Computed values

compound, symmetry, case, functional, remark, result
tetragonal AgIn2AsTe2, I-4m2, -, r2SCAN + SOC, "The undoped crystal's own electrons and holes change the coefficient by 10 μV/K or more up to 10¹⁹ per cm³ at 300 K, up to 10¹⁹ at 600 K and up to 10²⁰ at 900 K, and the second set's often at heavier doping and lower temperature too. Those values, of which some even have their sign reversed, hang on the gap, and on giving electrons and holes the same relaxation time. r2SCAN usually makes a gap too narrow. HSE06 gives these bands a gap of 0.34 eV", "intrinsic a-axis conductivity per unit relaxation time (σa/τ) at T = 300 K 0.29 ×10¹⁸ per Ω m s; intrinsic a-axis conductivity per unit relaxation time (σa/τ) at T = 600 K 0.98 ×10¹⁸ per Ω m s; intrinsic a-axis conductivity per unit relaxation time (σa/τ) at T = 900 K 2.0 ×10¹⁸ per Ω m s; σc/τ (undoped, 300 K) 0.17 ×10¹⁸ per Ω m s; σc/τ (undoped, 600 K) 0.72 ×10¹⁸ per Ω m s; σc/τ (undoped, 900 K) 1.6 ×10¹⁸ per Ω m s"
Ni4AlGe3, Cm, -, r2SCAN, -, atomic volume 13.1 A^3/atom
rhombohedral MnNi2Al4, R-3m, -, PBEsol, doubtful, "E_MCA (positive: easy axis, negative: easy plane) -0.023 meV atom⁻¹; E_MCA/V (easy axis positive) -0.285 MJ/m³"
orthorhombic Ti5Ge4, Pnma, N_i defect, r2SCAN, -, binding energy of a single interstitial N atom 0.21 eV; volume change on inserting one N atom 7.4 Å³; M_tot(host cell + one N atom) − M_tot(host cell) 0.00 μ_B
tetragonal HfZnGa6, P4/mmm, "Zn_Hf (q = 0) defect, 32-atom cell", PBEsol, -, average outward relaxation of the first-neighbor shell around the defect -0.019 angstrom; maximum change in position of a host atom 0.043 angstrom
orthorhombic CsSm2Ag3Te5, Cmcm, at 300 K, r2SCAN+rVV10, -, lattice contribution to the thermal conductivity 0.76 W/m·K; κL (isotopically pure) 0.76 W/m·K; κph with boundary scattering for 100 nm grains 0.59 W/m·K; thermal diffusivity due to phonons 0.58 mm²/s; isochoric volumetric heat capacity 1.30 MJ/(m³ K); anharmonic phonon linewidth as a percentage of phonon frequency (weighted by heat capacity) 5.4
orthorhombic Y5Sc5Si6, Amm2, -, r2SCAN, -, magnetization 0.019 T; DOS spin polarization at EF 2 %
trigonal BaSnRuO6, P-31c, -, HSE06, -, "calculated smallest direct band-gap energy Eg,dir 1.72 eV"
Sr2MnMoO6, P21/c, at 300 K, r2SCAN+U, -, lattice contribution to the thermal conductivity 2.5 W/m·K; κL (isotopically pure) 2.5 W/m·K; κph with boundary scattering for 100 nm grains 2.0 W/m·K; thermal diffusivity due to phonons 0.95 mm²/s; isochoric volumetric heat capacity 2.63 MJ/(m³ K); anharmonic phonon linewidth as a percentage of phonon frequency (weighted by heat capacity) 4.0
tetragonal YZr4C4O, I4/m, -, r2SCAN, -, enthalpy of formation -1.40 eV atom⁻¹
tetragonal WFe3Si2, P4/mmm, -, PBEsol+DMFT, -, largest screened d-shell local moment in the paramagnetic phase 0.159 μ_B; largest unscreened (instantaneous) d-shell local moment 1.647 μ_B; quasiparticle mass enhancement 1/Z 1.258
tetragonal ordered Mg0.5Zn0.5Te, I-42d, -, derived from a search for surface states (r2SCAN+rVV10), may differ on a face or cut of like energy, "semi-local surface gap normalised to the bulk value, Eg,surf/Eg,bulk 100 %"
tetragonal MgZr2Zn2, P4/mbm, -, r2SCAN, "metallic, and in good metals electrons carry most of the heat", "Pugh ratio (K/G) 1.88; longitudinal acoustic velocity 5.32 km s⁻¹; transverse speed of sound 2.97 km s⁻¹; Debye velocity 3.30 km s⁻¹; Debye temperature θD 367 K; κL,min 0.87 W/m·K"
orthorhombic ordered SrSn1.5Ge0.5, Pmm2, -, r2SCAN, "metallic, and in good metals electrons carry most of the heat", "Pugh ratio (K/G) 2.50; longitudinal acoustic velocity 3.26 km s⁻¹; transverse speed of sound 1.67 km s⁻¹; Debye velocity 1.87 km s⁻¹; Debye temperature θD 176 K; κL,min 0.37 W/m·K"
ErZn3, Pnma, -, r2SCAN, -, incompressibility 85 GPa
hexagonal PbTe, P63/mmc, -1.2% biaxial strain in the (11-20) plane, rev-vdW-DF2, -, strain energy 1.862 meV atom⁻¹; half-trace of the in-plane stress tensor (compression negative) -0.631 GPa